Simulation summary

## Ir1 Na3 O6 Sc2 [C2/m]
r²SCAN results
SOC-corrected cohesive energy: 5.35 eV atom⁻¹

## O9 W2 Y2 [P21/c]
r²SCAN results
SOC-corrected cohesive energy: 6.77 eV atom⁻¹

## Ir1 Li5 O4 [C2/m]
r²SCAN results
SOC-corrected cohesive energy: 4.29 eV atom⁻¹

## KNaPtH6 [P312]
r²SCAN results
SOC-corrected cohesive energy: 2.73 eV atom⁻¹

## O2 Pt1 [R-3m]
r²SCAN+rVV10 results
SOC-corrected cohesive energy: 4.39 eV atom⁻¹